When the Nb-Fe compound Nb₅Fe in No. 65 is calculated with MACE-MPA-0 (machine-learned potential), the volume of the unit cell (12 atoms) is 204.6 Å³ and the volume per atom is 17.05 Å³.